Simulation summary

r2SCAN predicts that tetragonal SrAgAu2Ga in No. 119 has a cell volume (10 atoms) of 223.6 Å³. PET-OMat-S+D3(BJ) (machine-learned potential) gives monoclinic Na2ScSbSe4 in No. 10 a unit cell volume of 189.1 Å³, a number of formula units Z of 1 and a volume per atom of 23.64 Å³. SOGGA predicts that hexagonal Ti2Al in No. 189 has a volume of the conventional unit cell of 97.44 Å³, a number of formula units Z of 2 and a volume per atom of 16.24 Å³. PBEsol gives CsCl-type PdMg a cell volume (Z = 1) of 31.10 Å³. PET-OMAD-S (machine-learned potential) gives tetragonal Li2ZnSiTe4 in No. 121 a unit cell volume (16 atoms) of 450.4 Å³ and a volume per atom of 28.15 Å³. r2SCAN gives orthorhombic Sr3Bi2Co2O9 in No. 44 a conventional cell volume of 478.1 Å³ and a number of atoms in the cell of 32. r2SCAN gives orthorhombic BaSrCu2Sb2 in No. 44 a cell volume V of 665.6 Å³ and a number of formula units Z of 4. PBE predicts that trigonal LiCaGaAs2 in No. 156 has a unit cell volume of 110.0 Å³, a number of formula units Z of 1 and a volume per atom of 22.00 Å³.